DFT results

According to HSE06 + SOC, electron transport in InAsSe3 in Cmc21 has a Seebeck coefficient S at T = 600 K and doping concentration 1e+18 cm⁻³ of -483 uV/K, a Seebeck coefficient S at T = 600 K and doping concentration 1e+19 cm⁻³ of -297 uV/K, a Seebeck coefficient S at T = 600 K and doping concentration 1e+20 cm⁻³ of -161 uV/K and a Seebeck coefficient S at T = 600 K and doping concentration 1e+21 cm⁻³ of -77 uV/K.
According to r2SCAN, CaPdIn6 in P4/mmm has a volume per atom of 25.3 Å³ per atom.
According to r2SCAN, RbNp(AsO4)2 in R-3 has an effective mass of conduction electrons within the a–b plane of 5.6 m0.
At the PBE0 level, antimony trisulfide in R-3c shows a calculated Eg (direct) of 2.365 eV. When Sb2S3 (Pnma) is measured, the smallest direct gap is 1.72 eV (single crystal, optical absorption).